Calculated properties

CuTcO4 in P3121 by r2SCANh -> total magnetic moment per atom 0.0 μ_B/atom
hexagonal Nd₃AgSiS₇ in P6₃, hexagonal by r2SCAN -> conduction-band Fröhlich electron–phonon coupling constant 1.61, electron polaron binding energy Ep 53 meV, electron effective mass including polaronic renormalisation 1.2 m_0, αh 1.82, binding energy of the hole polaron 61 meV, polaron-renormalized hole effective mass 1.6 m_0
monoclinic SrCaMnGaO₅ in C2, monoclinic by r2SCAN+U -> formation enthalpy -2.7 eV/atom
monoclinic InAu₂Sb in P2₁/m, monoclinic, P21/m ordering, 60% unlike pairs by MACE-MPA-0 (machine-learned potential) (remark: doubtful: it relaxed to a cell whose proportions differ from the given one's by over 8%) -> energy per atom referenced to the Pm atomic arrangement 5.734 meV atom⁻¹
orthorhombic Y₂Au in Cmc2₁, orthorhombic by r2SCAN -> density of states at the Fermi energy including spin-orbit interaction 0.78 per eV per atom
monoclinic La₃In₂Ga₄ in C2/m, monoclinic by r2SCAN -> EFG tensor eigenvalue Vzz for In 0.71 ×10²¹ V/m², In-site field-gradient asymmetry parameter 0.42, abs(CQ) for In 13.3 MHz, frequency of the uppermost In NQR line 2.19 MHz
orthorhombic K₂ZnCl₄ in Pnma, orthorhombic by r2SCAN+rVV10 -> hole effective mass along the b axis 0.58 m_0, mh* along a 8.2 m_0, hole effective mass along the c axis 11 m_0
rhombohedral BiNi₂InO₆ in R3, rhombohedral, evaluated at temperature T = 600 K by r2SCAN+U -> frequency ω at which the normalized cumulative κL reaches 50% 57 cm^-1, frequency ω at which the normalized cumulative κL reaches 90% 114 cm^-1
Mn2Pd4InSb in R-3m by r2SCAN -> bulk elastic modulus 135 GPa
SrRh2P4 in I4/mmm by r2SCAN -> resistivity–mean free path product along the worst axis 25.2 ×10⁻¹⁶ Ω m²
CuAu-ordered GaSb₀.₅As₀.₅, interstitial Sb (Sbᵢ) by r2SCAN+rVV10 with HSE06 band edges -> unpaired-electron count n_unp at a net charge of +1 0.00, unpaired-electron count n_unp at a net charge of 0 1, unpaired-electron count n_unp at a net charge of -1 0.00
monoclinic AlSi₃C₃N in Pm, monoclinic by r2SCAN -> density 3.232 g cm⁻³, average nearest-neighbour interatomic distance 1.857 Å, lattice parameter a 5.029 Å, lattice parameter b 3.081 Å, lattice parameter c 5.346 Å, ∠(a, c) of the conventional cell 90.21 degrees
orthorhombic BaMnSn₂Se₄ in Cmcm, orthorhombic by r2SCAN+rVV10 -> distance between the nearest manganese and selenium atoms 2.50 Å, distance between the nearest tin and selenium atoms 2.89 Å, distance between the nearest barium and selenium atoms 3.30 Å
amorphous GaSiTe (atomic ratio Ga:Si:Te = 6:14:80) by r2SCAN+D3 (remark: a learned potential made the glass) -> energy of formation 0.008 eV/atom
W2B3 in Imm2 by PBEsol -> DOS within ~0.2 eV of EF 0.259 states/eV per atom
orthorhombic NbV₂P in Cmcm, orthorhombic by r2SCAN -> bulk elastic modulus 214 GPa